Q: What does PBEsol+DMFT give for MoPtGa [Cmmm]?
A: The highest long-lived on-site d-electron moment in the paramagnetic (PM) phase is 0.149 μ_B, the maximum instantaneous local moment of a d shell is 1.781 μ_B and the m*/m_band is 1.118.

Task: estimate the r²SCAN+rVV10 result for P63/mmc V2AlC(0001) on Fm-3m BaSe(100) (remark: this method failed a lab check: work of separation).
Answer: work of interfacial separation 1.36 J m-2